Calculated properties

monoclinic LaBO3, valence-band holes
functional: r2SCAN + spin-orbit coupling
thermopower at 300 K for a doping level of 1e+18 cm⁻³: 575 μV/K
thermopower at 300 K for a doping level of 1e+19 cm⁻³: 377 μV/K
thermopower at 300 K for a doping level of 1e+20 cm⁻³: 189 μV/K
thermopower at 300 K for a doping level of 1e+21 cm⁻³: 58 μV/K

niobium iridium gallium antimonide (Nb2Ir2GaSb) [I-42d], Nb vacancy
functional: r2SCAN with HSE06 band edges
E_ZPL (hole capture, initial charge 0): 0.58 eV
structural relaxation energy after a defect of charge 0 captures a hole: 0.14 eV
average vibrational quantum for hole capture by a center of charge 0: 18 meV
S (Huang–Rhys, lower bound) for h⁺ capture at q = 0: 8.0
classical barrier height Eb for nonradiative h⁺ capture at q = 0: 0.33 eV
Eem (radiative h⁺ capture, initial charge 0): 0.43 eV

calcium cobalt fluoride (CaCoF5) [C2/m]
functional: AK13
calculated band-gap energy: 1.39 eV

intermetallic Nb5AlSn2 [I4/mcm]
functional: r2SCAN
electronic DOS at the Fermi energy: 0.57 per eV per atom

Zn3CdS4 [P-43m]
functional: PET-OMAD-S (machine-learned potential)
orientation-averaged phonon thermal conductivity at 300 K: 15.91 W/m·K
directionally averaged lattice thermal conductivity at 300 K without isotope scattering: 17.14 W/m·K

non-crystalline Ge27Te31Se20S22 (at.%)
functional: r2SCAN with HSE06's shift
remark: a learned potential made the glass; this method failed a lab check: Tauc gap, between like materials
calculated E_Tauc: 1.165 eV

rubidium copper tungsten sulfide (RbCuWS4) [P2_1/m]
functional: r2SCAN+rVV10
cohesive energy with SOC: 4.43 eV atom⁻¹

ZrAu3Zn [C2/m]
functional: r2SCAN
⟨V_Bader⟩(Zr): 13.1 Å^3
⟨V_Bader⟩(Au): 20.9 Å^3
⟨V_Bader⟩(Zn): 12.7 Å^3